* platinum ditelluride (PtTe2) (#14): vdW-DF3-opt2 cell volume (Z = 2) 151.6 Å³
* Fe2Mg6Ni3O12 (#5): r²SCAN+U cell volume (Z = 2) 441.6 Å³, volume per atom 9.600 Å³